crystal & space group & case & functional & remark & result \\
\hline
orthorhombic Ti$_3$GeO$_8$ & C222 & N substitutional on O, at (x, y, z) = (0, 0.2, 0), Wyckoff 4g & HSE06 hybrid DFT & further charges may be stable & transition level ε(2+/3+) measured from the VBM 1.13 eV; transition level ε(2+/3+) measured down from the CBM 2.83 eV; transition level ε(-/2+) measured from the VBM 1.91 eV; transition level ε(-/2+) measured down from the CBM 2.05 eV \\
ordered Hf$_{0.5}$Zr$_{0.5}$O$_2$ & Pc & Sr substitutional on Hf next to an Y substitutional on Hf, chemically ordered alloy & PBE0 & the host may rearrange around Sr_Hf–Y_Hf(+2); the host may rearrange around Sr_Hf–Y_Hf(+1) & transition level ε(+/2+) measured from the VBM 0.80 eV \\
orthorhombic Mo$_2$Fe$_3$B$_2$ & Cmmm & - & r2SCAN meta-GGA & - & ε″ (interband, 0.5 eV) 60; ε″ (interband, 0.75 eV) 40; ε″ (interband, 1 eV) 32; ε″ (interband, 1.25 eV) 28; ε″ (interband, 1.5 eV) 28; ε″ (interband, 2 eV) 25 \\
tetragonal SrPtAgGa$_2$ & P4/nmm & - & r2SCAN meta-GGA & - & unscreened intraband plasma energy 4.89 eV; lowest of the three principal unscreened plasma energies 3.99 eV; energy of the lowest plasmon mode 12.00 eV; −Re(ε)/Im(ε) at a wavelength of 633 nm 0.79; solar absorptance α$_s$ (opaque) 31 %; T$_{lum}$ (film thickness 10 nm) 33 % \\
monoclinic Nb$_3$VO$_8$ (100) surface & Cm & terminated by a half-occupied layer of O over Nb and, on the other side, terminated by a half-occupied layer of O over O and Nb & r2SCAN meta-GGA & - & surface energy γ̄ (mean of top and bottom surfaces) 1.06 J/m²; average of the principal surface stresses (mean of both faces, tension positive) 0.5 N/m \\
Cs2YNpS4 & P2/m & - & r2SCAN+rVV10 & - & valence-band separation E$_{v1}$ − E$_{v2}$ within the VBM spin channel 0.02 eV \\
trigonal GaAl$_2$P$_3$ & P3m1 & - & HSEsol & - & computed band-gap energy 2.15 eV \\
orthorhombic CaGa$_2$O$_4$ (calcium gallate) & Pna2$_1$ & Ca on the Ga site, 4a (0.15, 0.24, 0.35) & HSE06 hybrid DFT & - & transition level ε(2+/3+) measured from the VBM 1.15 eV; transition level ε(2+/3+) measured down from the CBM 3.72 eV \\
rhombohedral BaMg$_2$Cu & R3m & - & MACE-MPA-0 (machine-learned potential) & - & softest optical mode frequency at q = 0 (negative if unstable) 62.10 cm⁻¹ \\
Hg0.0625Zn0.9375Te/MgS0.9375Se0.0625 on InP(110) & - & - & HSE06 + spin-orbit coupling & - & conduction band offset (second layer relative to the first layer) -0.328 eV; valence band offset (first layer relative to the second layer) 2.32 eV; computed band gap of the first layer 1.78 eV; computed band gap of the second layer 3.78 eV \\
rhombohedral IrTe$_6$Br$_3$ & R-3c & - & r2SCAN+rVV10 & - & second-order elastic constant C$_{11}$ 38.3 GPa; second-order elastic constant C$_{12}$ 12.3 GPa; second-order elastic constant C$_{13}$ 13.9 GPa; second-order elastic constant C$_{33}$ 66.3 GPa; second-order elastic constant C$_{44}$ 8.2 GPa; second-order elastic constant C$_{14}$ 6.5 GPa \\
cubic CaZnSn & F-43m & Ga substitutional on Sn, 1 out of 8 & r2SCAN+SOC & - & substitution energy 0.69 eV \\